Computed values

Compound  Space group  Case  Functional  Result
TaV3  Fm-3m, No. 225  -  DFT-PBEsol  cell volume per atom 14.2 Å³/atom
BaPr2ZnS5  I4/mcm  -  DFT-r2SCAN  CBM effective mass 0.49 m0
Ba2Au  Fm-3m, No. 225  -  DFT-PBEsol  B0 24 GPa
C49 HfGe2  -  (131) slab  DFT-r2SCAN  surface energy 1.20 J/m^2